{"compound": "orthorhombic Ti6Nb2VZn3", "space_group": "#65", "method": "r2SCAN+SOC", "conventional cell volume [Å³]": 385.2, "number of atoms in the cell": 24, "volume per atom [Å³]": 16.05}
{"compound": "trigonal LaCu2InO4", "space_group": "#164", "method": "HSE", "conventional cell volume [Å³]": 128.2, "number of atoms in the cell": 8}
{"compound": "monoclinic Mg2Cd2ZnHgO6", "space_group": "#8", "method": "r²SCAN", "conventional cell volume [Å³]": 336.9, "number of atoms in the cell": 24}
{"compound": "tetragonal zirconium monotelluride (ZrTe)", "space_group": "#129", "method": "rVV10", "conventional cell volume [Å³]": 105.1, "number of atoms in the cell": 4, "volume per atom [Å³]": 26.28}
{"compound": "CaZnGa2Al", "space_group": "I-4m2", "method": "BEEF-vdW", "conventional cell volume (10 atoms) [Å³]": 200.1}
{"compound": "FrKNaP", "space_group": "P-3m1", "method": "r2SCAN+D3(BJ)+SOC", "remark": "doubtful: it relaxed to a cell whose proportions differ from the given one's by over 8%", "conventional cell volume [Å³]": 287.0, "number of atoms in the cell": 8}
{"compound": "UPt", "space_group": "Cmcm", "method": "GGA-PBEsol", "remark": "doubtful: this method may have relaxed the cell to another structure than the given one", "conventional cell volume (Z = 4) [Å³]": 161.6}
{"compound": "tetragonal AlB3N4", "space_group": "#115", "method": "BLYP", "conventional cell volume [Å³]": 57.50, "number of atoms in the cell": 8}
{"compound": "monoclinic ordered Mg0.5Cd0.5I2", "space_group": "#11", "method": "revPBE+D3", "conventional cell volume [Å³]": 485.0, "number of atoms in the cell": 12}
{"compound": "tetragonal manganese telluride (MnTe)", "space_group": "#136", "method": "MS-B86bl", "remark": "not the ground state", "conventional cell volume (8 atoms) [Å³]": 275.2}
{"compound": "tetragonal BaMgZrSe4", "space_group": "#125", "method": "PET-OMat-S (machine-learned potential)", "conventional cell volume [Å³]": 464.4, "number of formula units Z": 2}
{"compound": "hexagonal Zr3CoNiPtAl3", "space_group": "#174", "method": "r²SCAN", "conventional cell volume [Å³]": 147.6, "number of atoms in the cell": 9}
{"compound": "monoclinic K2S2O5", "space_group": "#11", "method": "r²SCAN", "conventional cell volume (18 atoms) [Å³]": 316.0, "volume per atom [Å³]": 17.55}
{"compound": "rhombohedral cadmium germanium nitride (CdGeN2)", "space_group": "#166", "method": "GGA-PBEsol", "conventional cell volume (hexagonal axes) [Å³]": 131.5, "number of formula units Z": 3}
{"compound": "orthorhombic PtNiAlAs", "space_group": "#31", "method": "MACE-MPA-0 (machine-learned potential)", "conventional cell volume (Z = 2) [Å³]": 121.4}
{"compound": "SrMn2Co2Ge3", "space_group": "P4mm", "method": "r²SCAN", "conventional cell volume [Å³]": 139.9, "number of formula units Z": 1}
{"compound": "monoclinic CoTi2Se4", "space_group": "#12", "method": "GGA-PBEsol", "conventional cell volume [Å³]": 241.0, "number of formula units Z": 2, "volume per atom [Å³]": 17.22}
{"compound": "CaLa5Mg6", "space_group": "Cmmm", "method": "r²SCAN", "conventional cell volume (24 atoms) [Å³]": 758.2}
{"compound": "monoclinic LiMgSc8Au2Zn4", "space_group": "#10", "method": "r²SCAN", "conventional cell volume (Z = 1) [Å³]": 312.2}
{"compound": "La7Co2In3", "space_group": "Cmmm", "method": "r²SCAN", "conventional cell volume (24 atoms) [Å³]": 717.1}
{"compound": "orthorhombic Hf2WC3", "space_group": "#71", "method": "r²SCAN", "conventional cell volume [Å³]": 139.3, "number of atoms in the cell": 12}
{"compound": "monoclinic Al3PAsSb", "space_group": "#8", "method": "GGA-PBEsol", "conventional cell volume [Å³]": 575.3, "number of formula units Z": 4}
{"compound": "tetragonal Sr2In3Ga4Al", "space_group": "#115", "method": "r²SCAN", "conventional cell volume [Å³]": 240.9, "number of formula units Z": 1}
{"compound": "hexagonal IrCu11", "space_group": "#189", "method": "BEEF-vdW", "conventional cell volume (Z = 1) [Å³]": 150.9, "volume per atom [Å³]": 12.58}